Computed values

Task: estimate the PBEsol result for Cd substituting for Al in AuCu2AlS4 in I-42m (1 in 4).
Answer: ΔE$_{sub}$ 1.98 eV

Q: What does SevenNet-0 (machine-learned potential) give for a Mg-for-Al substitution (MgAl) in Al$_{2}$Ru in I4/mmm (1 in 18)?
A: The ΔE$_{sub}$ is 0.93 eV.

Q: What does r2SCAN+rVV10 give for a Bi-for-Te substitution (BiTe) (next to 3 Ba, 2 Ca and 1 Sr) in ordered Ba$_{0.5}$Sr$_{0.25}$Ca$_{0.25}$Te in P2/m (1 in 16)?
A: The ΔE$_{sub}$ is 2.83 eV.

Task: estimate the PBEsol result for a Pd-for-Rh substitution (PdRh) in Ni$_{4}$RhNb in F$\bar{4}$3m (1 in 4).
Answer: ΔE$_{sub}$ -0.22 eV

Task: estimate the mBEEF result for a Re-for-Pd substitution (RePd) in CsCl-type CuPd (1 in 16) (remark: doubtful: it includes the strain energy of another functional's geometry).
Answer: ΔE$_{sub}$ 2.25 eV

Task: estimate the PET-OMat-S (machine-learned potential) result for a S-for-Cl substitution (SCl) in NbRb$_{2}$Cl$_{6}$ in Fm$\bar{3}$m (1 in 24).
Answer: ΔE$_{sub}$ 0.95 eV